Computed values

Nb4W3Mo2 (P-3m1)
functional: r2SCAN meta-GGA
D(E) averaged from about 0.2 eV below to about 0.2 eV above EF: 0.543 states/eV per atom

GaCuTi4 (I422, No. 97)
functional: TPSS
D(E) averaged from about 0.2 eV below to about 0.2 eV above EF: 1.338 states/eV per atom

CoSn2 (cobalt distannide) (I4/mcm, No. 140), -0.8% biaxial strain in the (100) plane
functional: r2SCAN meta-GGA
D(E) averaged from about 0.2 eV below to about 0.2 eV above EF: 0.437 states/eV per atom
E_strain: 1.854 meV per atom
direction-averaged in-plane stress σip (positive for tension): -2.107 GPa

AgRuMo4W2 (Pmmm, No. 47)
functional: r2SCAN meta-GGA
D(E) averaged from about 0.2 eV below to about 0.2 eV above EF: 1.030 states/eV per atom

Zr3SnCGe3 (P3m1, No. 156)
functional: HSE06 hybrid DFT
D(E) averaged from about 0.2 eV below to about 0.2 eV above EF: 0.401 states/eV per atom

SrCa2LaIr (P4/mmm)
functional: DFT-LDA
D(E) averaged from about 0.2 eV below to about 0.2 eV above EF: 0.712 states/eV per atom

PdYbAs (P-62m, No. 189)
functional: TASK
remark: doubtful: the pseudopotential, basis or grid may have caused an error
D(E) averaged from about 0.2 eV below to about 0.2 eV above EF: 0.464 states/eV per atom

LuY3B4 (Cm, No. 8)
functional: MS-B86bl
D(E) averaged from about 0.2 eV below to about 0.2 eV above EF: 0.624 states/eV per atom